When the point defect Va$_{\mathrm{V}}$ in wolframite-type indium orthovanadate is calculated with r2SCAN with HSE06 band edges (remark: further charges may be stable), the zero-phonon line for electron capture in charge state 0 is 1.55 eV, the reorganisation energy λ for electron capture by a centre of charge 0 is 0.74 eV, the mean phonon energy E$_{ph}$ for capture of an electron by the 0 charge state is 80 meV, the Huang–Rhys factor S (lower bound, electron capture, q = 0) is 9.2, the classical barrier height E$_b$ for radiationless electron capture at defect charge 0 is 0.23 eV and the PL peak position for radiative electron capture by the 0 charge state is 0.82 eV. We ran r2SCAN+rVV10 with HSE06 band edges on Ni on Sc's site in ScOCl in Pmmn (remark: further charges may be stable) and found that its zero-phonon line for electron capture in charge state 0 is 4.27 eV, its reorganisation energy λ for electron capture by a centre of charge 0 is 0.95 eV, its mean phonon energy E$_{ph}$ for capture of an electron by the 0 charge state is 53 meV, its Huang–Rhys factor S (lower bound, electron capture, q = 0) is 17.7, its classical barrier height E$_b$ for radiationless electron capture at defect charge 0 is 2.92 eV and its PL peak position for radiative electron capture by the 0 charge state is 3.32 eV. When the point defect Ge$_{\mathrm{i}}$ in high-temperature germanium disulphide is calculated with r2SCAN+rVV10 with HSE06 band edges (remark: further charges may be stable), the zero-phonon transition energy for hole capture by the q = +1 defect is 1.92 eV, the relaxation energy for hole capture in charge state +1 is 0.37 eV, the mean phonon energy E$_{ph}$ for capture of a hole by the +1 charge state is 27 meV, the lower bound on the HR factor for hole capture at charge +1 is 13.8, the classical barrier for nonradiative hole capture in charge state +1 is 1.63 eV and the vertical emission energy for radiative hole capture by the +1 state is 1.55 eV. When the point defect Tl$_{\mathrm{Bi}}$ in thallium bismuth disulfide in #166 is calculated with r2SCAN+rVV10 with HSE06 band edges (remark: further charges may be stable), the zero-phonon transition energy for hole capture by the q = -1 defect is 0.49 eV, the relaxation energy for hole capture in charge state -1 is 0.43 eV, the mean phonon energy E$_{ph}$ for capture of a hole by the -1 charge state is 18 meV, the lower bound on the HR factor for hole capture at charge -1 is 24.3 and the classical barrier for nonradiative hole capture in charge state -1 is 0.00 eV. When the point defect F$_{\mathrm{O}}$ in Ba$_2$LaTaO$_6$ in #14 (4e site (0.2, 0.0, 0.27)) is calculated with r2SCAN with HSE06 band edges (remark: further charges may be stable), the zero-phonon transition energy for hole capture by the q = 0 defect is 4.82 eV, the relaxation energy for hole capture in charge state 0 is 0.69 eV, the mean phonon energy E$_{ph}$ for capture of a hole by the 0 charge state is 78 meV, the lower bound on the HR factor for hole capture at charge 0 is 8.9, the classical barrier for nonradiative hole capture in charge state 0 is 6.14 eV and the vertical emission energy for radiative hole capture by the 0 state is 4.13 eV. When N on O's site in Sr6Sc2Al4O15 in C2 (site 4c at 0.24 0.3 0.23) is calculated with r2SCAN with HSE06 band edges, the zero-phonon line for electron capture in charge state 0 is 3.36 eV. We ran r2SCAN with HSE06 band edges on the point defect v$_{\mathrm{Si}}$ in chalcopyrite magnesium silicon arsenide (remark: further charges may be stable) and found that its zero-phonon line for electron capture in charge state +1 is 1.23 eV, its reorganisation energy λ for electron capture by a centre of charge +1 is 0.56 eV, its mean phonon energy E$_{ph}$ for capture of an electron by the +1 charge state is 23 meV, its Huang–Rhys factor S (lower bound, electron capture, q = +1) is 24.4, its classical barrier height E$_b$ for radiationless electron capture at defect charge +1 is 0.20 eV and its PL peak position for radiative electron capture by the +1 charge state is 0.67 eV. We ran DD-RSH-CAM on the point defect Ca$_{\mathrm{Si}}$ in 4H-carborundum (Wyck. 2a, frac. coords. 0 0 0) (remark: further charges may be stable) and found that its zero-phonon transition energy for hole capture by the q = -2 defect is 1.82 eV, its relaxation energy for hole capture in charge state -2 is 0.40 eV, its mean phonon energy E$_{ph}$ for capture of a hole by the -2 charge state is 65 meV, its lower bound on the HR factor for hole capture at charge -2 is 6.2, its classical barrier for nonradiative hole capture in charge state -2 is 1.26 eV and its vertical emission energy for radiative hole capture by the -2 state is 1.42 eV. We ran r2SCAN with HSE06 band edges on the point defect O$_{\mathrm{i}}$ in Sr$_2$Sc$_2$(B$_2$O$_5$)(BO$_3$)$_2$ in #2 (remark: further charges may be stable) and found that its zero-phonon line for electron capture in charge state -1 is 4.15 eV, its reorganisation energy λ for electron capture by a centre of charge -1 is 1.83 eV, its mean phonon energy E$_{ph}$ for capture of an electron by the -1 charge state is 81 meV, its Huang–Rhys factor S (lower bound, electron capture, q = -1) is 22.4, its classical barrier height E$_b$ for radiationless electron capture at defect charge -1 is 0.73 eV and its PL peak position for radiative electron capture by the -1 charge state is 2.32 eV. When the point defect Cl$_{\mathrm{O}}$ in BaSbO$_2$Cl in #63 is calculated with r2SCAN with HSE06 band edges, the zero-phonon transition energy for hole capture by the q = 0 defect is 2.99 eV, the relaxation energy for hole capture in charge state 0 is 1.71 eV, the mean phonon energy E$_{ph}$ for capture of a hole by the 0 charge state is 34 meV, the classical barrier for nonradiative hole capture in charge state 0 is 0.24 eV, the vertical emission energy for radiative hole capture by the 0 state is 1.28 eV and the PL band width W(300 K) for hole capture by the 0 state is 0.75 eV. When the point defect Se$_{\mathrm{Cl}}$ in heidornite (Na$_2$Ca$_3$B$_5$O$_8$(SO$_4$)$_2$(OH)$_2$Cl) is calculated with r2SCAN with HSE06 band edges, the zero-phonon line for electron capture in charge state 0 is 4.28 eV, the reorganisation energy λ for electron capture by a centre of charge 0 is 1.20 eV, the mean phonon energy E$_{ph}$ for capture of an electron by the 0 charge state is 95 meV, the Huang–Rhys factor S (lower bound, electron capture, q = 0) is 12.6, the classical barrier height E$_b$ for radiationless electron capture at defect charge 0 is 1.97 eV and the PL peak position for radiative electron capture by the 0 charge state is 3.07 eV. When the point defect S$_{\mathrm{Si}}$ in HP2-silicon(IV) sulfide in #14 (4e site (0.2, 0.13, 0.66)) is calculated with r2SCAN with HSE06 band edges, the zero-phonon transition energy for hole capture by the q = -1 defect is 2.34 eV, the relaxation energy for hole capture in charge state -1 is 1.03 eV, the mean phonon energy E$_{ph}$ for capture of a hole by the -1 charge state is 18 meV, the lower bound on the HR factor for hole capture at charge -1 is 56.9, the classical barrier for nonradiative hole capture in charge state -1 is 0.42 eV and the vertical emission energy for radiative hole capture by the -1 state is 1.31 eV. When the point defect Li$_{\mathrm{Ca}}$ in pyroxene CaZnGe$_2$O$_6$ is calculated with r2SCAN with HSE06 band edges (remark: further charges may be stable), the zero-phonon line for electron capture in charge state 0 is 3.51 eV, the reorganisation energy λ for electron capture by a centre of charge 0 is 1.08 eV, the mean phonon energy E$_{ph}$ for capture of an electron by the 0 charge state is 58 meV, the Huang–Rhys factor S (lower bound, electron capture, q = 0) is 18.4, the classical barrier height E$_b$ for radiationless electron capture at defect charge 0 is 1.38 eV and the PL peak position for radiative electron capture by the 0 charge state is 2.44 eV. When the point defect Te$_{\mathrm{Pd}}$ in BaPdTeO$_6$ in #149 is calculated with r2SCAN with HSE06 band edges (remark: further charges may be stable), the zero-phonon transition energy for hole capture by the q = 0 defect is 2.16 eV, the relaxation energy for hole capture in charge state 0 is 1.07 eV, the mean phonon energy E$_{ph}$ for capture of a hole by the 0 charge state is 50 meV, the classical barrier for nonradiative hole capture in charge state 0 is 0.28 eV, the vertical emission energy for radiative hole capture by the 0 state is 1.09 eV and the PL band width W(300 K) for hole capture by the 0 state is 0.63 eV. When the point defect v$_{\mathrm{N}}$ in Ga$_7$BN$_8$ in #8 (4b site (0.08, 0.28, 0.53)) is calculated with DD-RSH-CAM (remark: further charges may be stable), the zero-phonon line for electron capture in charge state +2 is 3.10 eV, the reorganisation energy λ for electron capture by a centre of charge +2 is 1.03 eV, the mean phonon energy E$_{ph}$ for capture of an electron by the +2 charge state is 47 meV, the Huang–Rhys factor S (lower bound, electron capture, q = +2) is 22.0, the classical barrier height E$_b$ for radiationless electron capture at defect charge +2 is 1.03 eV and the PL peak position for radiative electron capture by the +2 charge state is 2.07 eV. When the point defect N$_{\mathrm{S}}$ in wurtzite-stannite copper cadmium germanium sulfide in #31 (Wyck. 2a, frac. coords. 0 0.7 0.35) is calculated with r2SCAN with HSE06 band edges (remark: further charges may be stable), the zero-phonon line for electron capture in charge state 0 is 1.18 eV, the reorganisation energy λ for electron capture by a centre of charge 0 is 0.15 eV, the mean phonon energy E$_{ph}$ for capture of an electron by the 0 charge state is 33 meV, the Huang–Rhys factor S (lower bound, electron capture, q = 0) is 4.4, the classical barrier height E$_b$ for radiationless electron capture at defect charge 0 is 1.85 eV and the PL peak position for radiative electron capture by the 0 charge state is 1.04 eV. When the point defect v$_{\mathrm{Al}}$ in BaAl$_4$O$_7$ in #31 (4b site (0.25, 0.18, 0.47)) is calculated with r2SCAN with HSE06 band edges (remark: further charges may be stable), the zero-phonon line for electron capture in charge state -1 is 3.04 eV and the classical barrier height E$_b$ for radiationless electron capture at defect charge -1 is 0.03 eV. We ran r2SCAN with HSE06 band edges on C on Al's site in wurtzite AlN in P63mc and found that its zero-phonon transition energy for hole capture by the q = 0 defect is 3.89 eV, its relaxation energy for hole capture in charge state 0 is 1.27 eV, its mean phonon energy E$_{ph}$ for capture of a hole by the 0 charge state is 72 meV, its lower bound on the HR factor for hole capture at charge 0 is 17.6, its classical barrier for nonradiative hole capture in charge state 0 is 1.35 eV and its vertical emission energy for radiative hole capture by the 0 state is 2.62 eV. We ran r2SCAN with HSE06 band edges on the point defect v$_{\mathrm{Mg}}$ in ordered Mg$_{0.5}$Cd$_{0.5}$O in #8 (Wyck. 2a, frac. coords. 0 0 0) (remark: further charges may be stable) and found that its zero-phonon line for electron capture in charge state +2 is 1.74 eV and its reorganisation energy λ for electron capture by a centre of charge +2 is 1.70 eV. When the point defect Mn$_{\mathrm{Al}}$ in Ca$_3$Al$_2$N$_4$ in #15 is calculated with r2SCAN with HSE06 band edges, the zero-phonon line for electron capture in charge state +1 is 2.06 eV, the reorganisation energy λ for electron capture by a centre of charge +1 is 0.79 eV, the mean phonon energy E$_{ph}$ for capture of an electron by the +1 charge state is 71 meV, the Huang–Rhys factor S (lower bound, electron capture, q = +1) is 11.1, the classical barrier height E$_b$ for radiationless electron capture at defect charge +1 is 0.51 eV and the PL peak position for radiative electron capture by the +1 charge state is 1.27 eV. When interstitial H in ferroelectric LiNbO3 in R3c is calculated with r2SCAN with HSE06 band edges, the zero-phonon transition energy for hole capture by the q = 0 defect is 4.32 eV, the relaxation energy for hole capture in charge state 0 is 0.68 eV, the mean phonon energy E$_{ph}$ for capture of a hole by the 0 charge state is 89 meV, the lower bound on the HR factor for hole capture at charge 0 is 7.7, the classical barrier for nonradiative hole capture in charge state 0 is 4.84 eV and the vertical emission energy for radiative hole capture by the 0 state is 3.63 eV. We ran r2SCAN with HSE06 band edges on the point defect Nd$_{\mathrm{Sr}}$ in SrNiF$_6$ in #166 (remark: further charges may be stable) and found that its zero-phonon transition energy for hole capture by the q = 0 defect is 2.29 eV, its relaxation energy for hole capture in charge state 0 is 1.07 eV, its mean phonon energy E$_{ph}$ for capture of a hole by the 0 charge state is 46 meV, its lower bound on the HR factor for hole capture at charge 0 is 23.4, its classical barrier for nonradiative hole capture in charge state 0 is 0.35 eV and its vertical emission energy for radiative hole capture by the 0 state is 1.22 eV. We ran r2SCAN+rVV10 with HSE06 band edges on the point defect Li$_{\mathrm{Sr}}$ in gamma-Sr$_2$GeSe$_4$ (4b site (0.25, 0.19, 0.45)) (remark: further charges may be stable) and found that its zero-phonon line for electron capture in charge state 0 is 2.07 eV, its reorganisation energy λ for electron capture by a centre of charge 0 is 0.54 eV, its mean phonon energy E$_{ph}$ for capture of an electron by the 0 charge state is 19 meV, its Huang–Rhys factor S (lower bound, electron capture, q = 0) is 28.2, its classical barrier height E$_b$ for radiationless electron capture at defect charge 0 is 1.09 eV and its PL peak position for radiative electron capture by the 0 charge state is 1.53 eV. We ran r2SCAN+rVV10 with HSE06 band edges on the point defect Sb$_{\mathrm{Sn}}$ in ordered SnTe$_{0.5}$S$_{1.5}$ in #12 (4g site at (0, 0.25, 0)) and found that its zero-phonon transition energy for hole capture by the q = -1 defect is 0.59 eV, its relaxation energy for hole capture in charge state -1 is 0.15 eV, its mean phonon energy E$_{ph}$ for capture of a hole by the -1 charge state is 25 meV, its lower bound on the HR factor for hole capture at charge -1 is 6.0, its classical barrier for nonradiative hole capture in charge state -1 is 0.31 eV and its vertical emission energy for radiative hole capture by the -1 state is 0.43 eV. When Nb vacancy in Nb2Ir2GaSb in I-42d is calculated with r2SCAN with HSE06 band edges, the zero-phonon transition energy for hole capture by the q = 0 defect is 0.58 eV, the relaxation energy for hole capture in charge state 0 is 0.14 eV, the mean phonon energy E$_{ph}$ for capture of a hole by the 0 charge state is 18 meV, the lower bound on the HR factor for hole capture at charge 0 is 8.0, the classical barrier for nonradiative hole capture in charge state 0 is 0.33 eV and the vertical emission energy for radiative hole capture by the 0 state is 0.43 eV. We ran r2SCAN with HSE06 band edges on the point defect S$_{\mathrm{F}}$ in iridium(III) fluoride in #167 and found that its zero-phonon transition energy for hole capture by the q = -1 defect is 2.53 eV, its relaxation energy for hole capture in charge state -1 is 0.18 eV, its mean phonon energy E$_{ph}$ for capture of a hole by the -1 charge state is 45 meV, its lower bound on the HR factor for hole capture at charge -1 is 3.9, its classical barrier for nonradiative hole capture in charge state -1 is 7.91 eV and its vertical emission energy for radiative hole capture by the -1 state is 2.36 eV. We ran r2SCAN with HSE06 band edges on the point defect v$_{\mathrm{O}}$ in LiPrO$_2$ in #14 (4e site (0.07, 0.63, 0.8)) and found that its zero-phonon transition energy for hole capture by the q = +1 defect is 2.84 eV, its relaxation energy for hole capture in charge state +1 is 0.89 eV, its mean phonon energy E$_{ph}$ for capture of a hole by the +1 charge state is 51 meV, its lower bound on the HR factor for hole capture at charge +1 is 17.3, its classical barrier for nonradiative hole capture in charge state +1 is 1.06 eV and its vertical emission energy for radiative hole capture by the +1 state is 1.95 eV. When the point defect H$_{\mathrm{i}}$ in La$_2$MoO$_6$ in #142 is calculated with r2SCAN with HSE06 band edges, the zero-phonon transition energy for hole capture by the q = 0 defect is 2.99 eV, the relaxation energy for hole capture in charge state 0 is 0.92 eV, the mean phonon energy E$_{ph}$ for capture of a hole by the 0 charge state is 77 meV, the lower bound on the HR factor for hole capture at charge 0 is 12.0, the classical barrier for nonradiative hole capture in charge state 0 is 1.15 eV and the vertical emission energy for radiative hole capture by the 0 state is 2.06 eV. We ran r2SCAN with HSE06 band edges on the point defect v$_{\mathrm{H}}$ in K$_3$ErSi$_3$O$_8$(OH)$_2$ in #62 and found that its zero-phonon line for electron capture in charge state 0 is 4.59 eV, its reorganisation energy λ for electron capture by a centre of charge 0 is 1.69 eV, its mean phonon energy E$_{ph}$ for capture of an electron by the 0 charge state is 73 meV, its PL peak position for radiative electron capture by the 0 charge state is 2.90 eV and its free-to-bound emission linewidth at 300 K (electron capture in charge state 0) is 0.88 eV. We ran r2SCAN with HSE06 band edges on the point defect H$_{\mathrm{i}}$ in NaAgZnF$_4$ in #74 and found that its zero-phonon transition energy for hole capture by the q = 0 defect is 2.71 eV and its relaxation energy for hole capture in charge state 0 is 1.97 eV. We ran r2SCAN with HSE06 band edges on O on P's site in HgP2 in Pna21 (site 4a at 0.01 0.73 0.15) and found that its zero-phonon line for electron capture in charge state 0 is 1.08 eV, its reorganisation energy λ for electron capture by a centre of charge 0 is 0.44 eV, its mean phonon energy E$_{ph}$ for capture of an electron by the 0 charge state is 28 meV, its classical barrier height E$_b$ for radiationless electron capture at defect charge 0 is 0.24 eV, its PL peak position for radiative electron capture by the 0 charge state is 0.64 eV and its free-to-bound emission linewidth at 300 K (electron capture in charge state 0) is 0.37 eV. When Li on Mg's site in MgCdSe2 in R3m is calculated with r2SCAN+rVV10 with HSE06 band edges (remark: further charges may be stable), the zero-phonon line for electron capture in charge state 0 is 1.83 eV, the reorganisation energy λ for electron capture by a centre of charge 0 is 0.47 eV, the mean phonon energy E$_{ph}$ for capture of an electron by the 0 charge state is 21 meV, the Huang–Rhys factor S (lower bound, electron capture, q = 0) is 22.8, the classical barrier height E$_b$ for radiationless electron capture at defect charge 0 is 0.99 eV and the PL peak position for radiative electron capture by the 0 charge state is 1.36 eV.